Computed values

r2SCAN meta-GGA gives Pd2BaS4 [No. 11] a volume of the unit cell of 314.6 Å³ and a number of atoms in the cell of 14.
r2SCAN+rVV10 predicts that KRbAuBr3Cl [Pm] has a volume of the unit cell (Z = 1) of 231.9 Å³.
PET-OMat-S (machine-learned potential) gives ZrHf3 [No. 65] a volume of the unit cell of 180.8 Å³, a number of formula units Z of 2 and a volume per atom of 22.60 Å³.
r2SCAN+rVV10 predicts that Li3GdI3Br3 [Cm] has a volume of the unit cell of 592.0 Å³, a number of atoms in the cell of 20 and a volume per atom of 29.60 Å³.
r2SCAN meta-GGA gives TmPb2SbO6 [No. 15] a volume of the unit cell (40 atoms) of 565.6 Å³.
vdW-DF3-opt1 predicts that Zn2AsN3 [No. 36] has a volume of the unit cell of 279.4 Å³, a number of atoms in the cell of 24 and a volume per atom of 11.64 Å³.
r2SCAN meta-GGA gives Mo2V [No. 139] a volume of the unit cell (Z = 2) of 88.62 Å³.
DFT (PBEsol) gives Ga5CrTi2 [No. 123] a volume of the unit cell (8 atoms) of 114.8 Å³.
PET-OMAD-S (machine-learned potential) gives W2Al2SO7 [Imm2] a volume of the unit cell of 265.8 Å³ and a number of formula units Z of 2.
r2SCAN meta-GGA predicts that SnCuRhTi [No. 216] has a volume of the unit cell (16 atoms) of 245.4 Å³ and a volume per atom of 15.34 Å³.
r2SCAN meta-GGA predicts that ZnNpF6 [Fm-3m] has a volume of the unit cell of 585.9 Å³ and a number of atoms in the cell of 32.
DFT (PBE) gives In2AgLiSe4 [No. 82] a volume of the unit cell (16 atoms) of 447.9 Å³.
PET-OMAD-S (machine-learned potential) gives Rh2LuCa [No. 65] a volume of the unit cell of 149.5 Å³ and a number of atoms in the cell of 8.
r2SCAN+rVV10 predicts that InCsBr2 [No. 26] has a volume of the unit cell of 285.9 Å³ and a number of formula units Z of 2.
r2SCAN meta-GGA gives NbTl2CsTe2Se2 [No. 42] a volume of the unit cell (Z = 4) of 1195 Å³.
HSE06 hybrid DFT gives Sr3TeO6 [No. 2] a volume of the unit cell (80 atoms) of 1155 Å³ and a volume per atom of 14.44 Å³.
r2SCAN meta-GGA gives CdSiP2 [No. 122] a volume of the unit cell (16 atoms) of 339.0 Å³.
PET-OMAD-S (machine-learned potential) predicts that arsenopyrite-type OsAsS has a volume of the unit cell of 194.3 Å³ and a number of atoms in the cell of 12.
r2SCAN meta-GGA gives MoRuCN [No. 156] a volume of the unit cell of 80.70 Å³, a number of atoms in the cell of 8 and a volume per atom of 10.09 Å³.
PET-OMat-S (machine-learned potential) gives PbSr [No. 11] a volume of the unit cell (Z = 2) of 150.2 Å³ and a volume per atom of 37.55 Å³.
rVV10 gives Ta2W2S7Se [P3m1] a volume of the unit cell of 236.1 Å³, a number of formula units Z of 1 and a volume per atom of 19.67 Å³.
r2SCAN meta-GGA predicts that In11Ni6Y5 [No. 65] has a volume of the unit cell (44 atoms) of 895.8 Å³ and a volume per atom of 20.36 Å³.
MACE-MPA-0 (machine-learned potential) predicts that ZnNiY2 [No. 123] has a volume of the unit cell of 84.49 Å³ and a number of atoms in the cell of 4.
PET-MAD-S 1.6 (machine-learned potential) gives RuWHfC [No. 187] a volume of the unit cell of 110.2 Å³ and a number of formula units Z of 2.
r2SCAN meta-GGA predicts that Y2In4O9 [Cm] has a volume of the unit cell (Z = 2) of 384.9 Å³ and a volume per atom of 12.83 Å³.
PET-OMat-S+D3(BJ) (machine-learned potential) predicts that ScY2N3 [No. 71] has a volume of the unit cell of 160.3 Å³ and a number of atoms in the cell of 12.
DFT (PBEsol) gives AlGaP2 [No. 156] a volume of the unit cell (8 atoms) of 162.2 Å³.
r2SCAN meta-GGA gives Sn2Ti [No. 70] a volume of the unit cell (48 atoms) of 1076 Å³.
DFT-LDA gives GeO [No. 129] a volume of the unit cell of 52.88 Å³ and a number of atoms in the cell of 4.
SG4 predicts that Ni9AuSn2 [P-3m1] has a volume of the unit cell of 148.4 Å³, a number of atoms in the cell of 12 and a volume per atom of 12.37 Å³.
mBEEF gives LuKSe2 [No. 164] a volume of the unit cell of 112.9 Å³ and a number of formula units Z of 1.
DFT (PBE) gives NiTiSi2 [No. 123] a volume of the unit cell (Z = 1) of 51.57 Å³.